r2SCAN+rVV10 gives KCaSbCl6 (P312) an effective mass of electrons of 1.40 mₑ. r2SCAN gives Rh₂MnSe₄ (Fd3̄m) an E_hull of 0.0 meV/atom, a cohesive energy of 4.10 eV atom⁻¹ and a ρ of 6.59 g/cm³. r2SCAN + SOC gives p-type carriers in LiZnPO₄·H₂O (Pna2₁) (remark: The holes are so heavy that they may hop rather than move in bands, which the calculation assumes) a Seebeck coefficient S at T = 300 K and doping concentration 1e+18 cm⁻³ of 766 μV/K, a Seebeck coefficient S at T = 300 K and doping concentration 1e+19 cm⁻³ of 568 μV/K, a Seebeck coefficient S at T = 300 K and doping concentration 1e+20 cm⁻³ of 370 μV/K and a Seebeck coefficient S at T = 300 K and doping concentration 1e+21 cm⁻³ of 172 μV/K. r2SCAN+D3(BJ) gives Sr₃BaS₄(110) surface (P4/mmm) (film 6.1 angstroms in thickness) a surface ionization potential of 4.42 eV. r2SCAN+rVV10 shifted to the HSE06 gap gives CrSeI (Cmcm) a calculated absorption onset relative to the band gap of 0.17 eV, a photon energy at which the direct absorption coefficient reaches 10 μm⁻¹ of 1.20 eV, a direct absorption coefficient at 589 nm of 6.6 per μm and a limiting efficiency of a 0.5-micrometre-thick solar cell based on the direct absorption spectrum of 25.8 %. optB86b-vdW predicts that Au₄Tl₂Se₃ (Pmmn) has a net magnetization of 0.00 μB/atom. r2SCAN+rVV10 with HSE06 band edges gives R-3c Cr2O3(01-12) on Fm-3m MgS(100) a VBM of Cr₂O₃ relative to MgS of -0.429 eV and a CBM of Cr₂O₃ relative to MgS of 0.281 eV. LDA gives zinc-blende magnesium sulfide a calculated E_gap of 3.37 eV. r2SCAN predicts that Ga₄Ca₂Na (Immm) (-0.75% (100) biaxial strain) (remark: doubtful) has a strain energy per atom of 0.833 meV/atom. r2SCAN gives AgPS₂ (C2/c) a hole effective mass along b of 0.91 mₑ, an effective mass of holes in a direction inclined at 21° to [101] of 1.1 mₑ and an effective mass of holes in a direction inclined at 22° to [101̄] of 2.1 mₑ. r2SCAN gives Ag₂Si₂O₅ (Pbcn) an electron effective mass along [100] of 0.56 mₑ, a conduction-band effective mass along c of 0.64 mₑ and an electron mass parallel to the b-axis of 0.75 mₑ. r2SCAN+rVV10 gives ScBiBr₆ (C2) a modulus of the scandium nuclear quadrupole coupling e²Qq/h of 1.17 MHz and a highest zero-field quadrupole resonance frequency of the Sc nuclei of 0.239 MHz.